- CaFeMnGe2 [I-4m2]: LAK electronic DOS in a window of about ±0.2 eV centered on the Fermi energy 0.579 states/eV per atom, electron spin polarization in an energy window around EF -18.58 %, highest spin moment of any atom 3.612 μB
- elemental rubidium [I4/mmm]: PBEsol electronic DOS in a window of about ±0.2 eV centered on the Fermi energy 0.890 states/eV per atom, average electron speed at the Fermi level 7.334 10⁵ m/s, modulus of rigidity (Hill average) 0.96 GPa, VRH-averaged elastic modulus E 2.61 GPa, structural energy difference ΔE relative to the bcc phase -0.22 meV atom⁻¹, Poisson's ratio (Hill) 0.355 [lab value: Rb (bcc, Im-3m): shear modulus 0.91 GPa (298 K, annealed), Young's modulus 2.35 GPa, Poisson's ratio 0.3 (298 K)]
- MoZrTi2C4 [Pmmm]: LDA electronic DOS in a window of about ±0.2 eV centered on the Fermi energy 0.393 states/eV per atom
- Al2In [I4/mmm]: LDA electronic DOS in a window of about ±0.2 eV centered on the Fermi energy 0.419 states/eV per atom, average electron speed at the Fermi level 12.03 10⁵ m/s
- PuIr3B2 [P6/mmm]: HSE12s electronic DOS in a window of about ±0.2 eV centered on the Fermi energy 0.276 states/eV per atom, electron spin polarization in an energy window around EF 37.76 %, highest spin moment of any atom 5.049 μB
- Sn2WSSe5 [P3m1]: mBEEF electronic DOS in a window of about ±0.2 eV centered on the Fermi energy 0.189 states/eV per atom
- SnPdScMg [F-43m]: SOGGA11 electronic DOS in a window of about ±0.2 eV centered on the Fermi energy 0.414 states/eV per atom, directionally averaged bare plasma frequency 4.673 eV, direction-averaged ρλ 15.38 10⁻¹⁶ Ω m²
- MgSnHfN [Cmcm]: r2SCAN+rVV10 electronic DOS in a window of about ±0.2 eV centered on the Fermi energy 0.347 states/eV per atom